Task: estimate the r2SCAN+rVV10 with HSE06 band edges result for interstitial Te in GeSb2Te4 (R3m) (in the growth that favours it most).
Answer: midgap formation energy 2.55 eV

Q: What does r2SCAN+rVV10 with HSE06 band edges give for Cl on S's site in P2N6H10S (P21/c) (in equilibrium with the phases into which the crystal would decompose)?
A: The midgap formation energy is 1.97 eV.

Q: What does r2SCAN with HSE06 band edges give for As on B's site in cubic BAs (F-43m) (in the growth that favours it most) (remark: further charges may be stable)?
A: The midgap formation energy is 3.61 eV.

Q: What does r2SCAN+rVV10 with HSE06 band edges give for the point defect O_Cl in BrCl3Mg2 (R-3m) (optimal growth conditions for forming the defect)?
A: The midgap formation energy is 1.51 eV.

Task: estimate the r2SCAN with HSE06 band edges result for the point defect Al_Sn in MgO5Sn2 (Cmcm) (optimal growth conditions for forming the defect).
Answer: midgap formation energy 1.68 eV

Q: What does r2SCAN with HSE06 band edges give for La vacancy in La6MoO12 (R-3) (in the growth that favours it most) (remark: further charges may be stable)?
A: The midgap formation energy is 3.69 eV.

Task: estimate the r2SCAN with HSE06 band edges result for the point defect S_O in orthorhombic-II hafnium dioxide (Wyckoff position 4c at (0.48, 0.25, 0.84), growth conditions giving the defect its lowest formation energy) (remark: further charges may be stable).
Answer: midgap formation energy 2.30 eV

Q: What does r2SCAN+rVV10 with HSE06 band edges give for interstitial H in Ba2SrAs4 (Fdd2) (in the growth that favours it most) (remark: further charges may be stable)?
A: The midgap formation energy is 1.05 eV.